First-principles data

At the HSE06 + spin-orbit coupling level, hole carriers in ordered Mg0.5Cd0.5Te [#31] shows an absolute Seebeck coefficient S(T = 900 K) at doping level N = 1e+18 cm⁻³ of 650 uV/K, an absolute Seebeck coefficient S(T = 900 K) at doping level N = 1e+19 cm⁻³ of 453 uV/K, an absolute Seebeck coefficient S(T = 900 K) at doping level N = 1e+20 cm⁻³ of 261 uV/K and an absolute Seebeck coefficient S(T = 900 K) at doping level N = 1e+21 cm⁻³ of 96 uV/K. At the r2SCAN+rVV10 level, C5H12BaCl2O11P2 [#12] shows an energy above the convex hull of 195 meV per atom, a crystal binding energy relative to isolated atoms of 4.51 eV per atom and a crystallographic density D_x of 2.33 g cm⁻³. According to r2SCAN meta-GGA, a neutral O interstitial defect (O_i) in Y3Zn [#123] (32-atom cell, Y-rich) has an E_form of -6.19 eV. According to a dielectric-dependent hybrid + spin-orbit coupling, Ba0.5Ca0.5Zr0.5Ti0.5O3/PbTiO3 on Ba0.5Ca0.5Zr0.5Ti0.5O3(001) has a VBO (Ba0.5Ca0.5Zr0.5Ti0.5O3 − PbTiO3) of -1.272 eV, a theoretical band gap E_g of Ba0.5Ca0.5Zr0.5Ti0.5O3 of 4.417 eV and a theoretical band gap E_g of PbTiO3 of 2.342 eV. At the r2SCAN meta-GGA level, BaPd3Pt2 [#191] shows a main component V_zz of the EFG tensor at Ba of 12.5 ×10²¹ V/m², an electric field gradient asymmetry η at the barium nucleus of 0.00, a magnitude of e²qQ/h at the Ba site of 71.2 MHz, a highest ν_NQR(Ba) of 35.6 MHz and a main component V_zz of the EFG tensor at Pd of -3.24 ×10²¹ V/m². At the DFT (PBEsol) level, MnHgSe2 [R-3m] shows a D(E) averaged from about 0.2 eV below to about 0.2 eV above E_F of 0.356 states/eV per atom, a Fermi velocity averaged over the Fermi surface of 3.438 10⁵ m/s, a spin polarization ratio near the Fermi energy of -36.85 % and a maximum local spin moment of 2.671 μB. According to r2SCAN meta-GGA, Ag6GeO4(SeO4) [#141] (at 300 K) has a 50% thermal conductivity accumulation frequency at 100 nm grain size of 40 cm-1 and a 90% thermal conductivity accumulation frequency at 100 nm grain size of 207 cm-1. At the MS2 level, σ-Ta2Al [#136] shows a unit-cell edge length a of 9.839 Å and a c lattice constant of 5.159 Å. Measurements on it find a = 9.828, c = 5.232 Å (Nb2Al type). According to r2SCAN+rVV10, ScInSb2S6 [#160] (+3% biaxial strain in the (0001) plane) has an energy difference ΔE with respect to the unstrained lattice of 16.28 meV per atom and a mean in-plane stress σ_∥ (positive = tensile) of 3.633 GPa. At the r2SCAN+rVV10 shifted to the HSE06 gap level, C4H12F10N2Th2 [#14] shows a long-wavelength refractive index of 1.57, a high-frequency relative permittivity of 2.46, a 589 nm refractive index of 1.58, a Δn (long-wavelength limit) of 0.012, a Δn(589 nm) of 0.012 and an Abbe coefficient of 94. According to r2SCAN+U+rVV10, FePtBr6 [C2/c] has an average Bader charge of Fe of 1.23 e, an average Bader charge of Pt of 0.66 e and an average Bader charge of Br of -0.32 e. According to r2SCAN meta-GGA, Ti5SiSb3 [P63/mcm] has an average imaginary part of the interband relative permittivity (800–2500 nm) of 44. According to r2SCAN meta-GGA, ZrCr5Ga2 [P-4m2] has a lowest optical phonon frequency at Γ (imaginary shown as negative) of 126.1 cm-1. At the r2SCAN with HSE06 band edges level, F replacing O (F_O) in NaErO2 [#15] (site 8f at 0.21 0.44 0.21, in the growth that favours it most) (remark: further charges may be stable) shows a ΔE_f(q = +1) with the Fermi energy at the VBM of -3.19 eV and a ΔE_f(q = -1) with the Fermi energy at the VBM of 8.66 eV. According to r2SCAN meta-GGA, Sc2HfZn8 [#12] has an orbital-resolved DOS at E_F for Sc 3d (eV⁻¹ per Sc atom) of 0.81, an orbital-resolved DOS at E_F for Hf 5d (eV⁻¹ per Hf atom) of 1.52 and an orbital-resolved DOS at E_F for Zn 3d (eV⁻¹ per Zn atom) of 0.013. At the r2SCAN meta-GGA level, H replacing O (H_O) (site 2 of 4) in Na4GeO4 [#2] (1 in 16) shows a unit-cell edge length a of 5.712 Å, a cell parameter along the b axis of 5.718 Å, a c lattice constant of 8.634 Å, a mean distance between the dopant and the closest atom of 1.651 Å and a per-atom volume change ΔV/V_0 of 2.166 %. According to r2SCAN with HSE06 band edges, N on O's site in Ba3In2O6 [I4/mmm] (site 8g at 0 0.5 0.08) has a no. of unpaired e⁻ (charge +1) of 2, a no. of unpaired e⁻ (charge 0) of 1 and a no. of unpaired e⁻ (charge -1) of 0.00. At the PET-MAD-S 1.6 (machine-learned potential) level, ordered HgSe0.75Te0.25 [#156] shows a V/N of 31.2 Å^3/atom. According to r2SCAN meta-GGA, LiSrAlF6 [#163] has an isochoric specific heat capacity (298 K) of 0.770 J/(g K). At the evGW0 level, SrBPO5 [P3121] shows a theoretical E_gap of 9.29 eV. At the HSE06 hybrid DFT level, Ge replacing Rh (Ge_Rh) in L10 VRh (1 in 16) shows a ΔE_sub of -0.51 eV. According to r2SCAN meta-GGA, the 193Ir Mössbauer spectrum of SrNpIrO6 [P-31c] has an isomeric shift of iridium referred to Ir metal of -0.98 mm/s. At the r2SCAN+U level, SrLaCoMnO6 [#8] shows an energy above the convex hull of 0.0 meV per atom and a crystallographic density D_x of 6.32 g cm⁻³. At the RPA+ on r2SCAN's orbitals level, O diffusion via vacancies in polar orthorhombic HfO2 (charge state +2) (remark: not checked against measurements) shows a migration barrier for a second-nearest-neighbor hop of 2.54 Å of 0.53 eV.